According to r²SCAN+U, with HSE06's ε∞, LaVO3 [Pnma] has a maximum zone-center phonon frequency with LO-TO splitting of 712 cm⁻¹ and a largest principal refractive index of 2.31.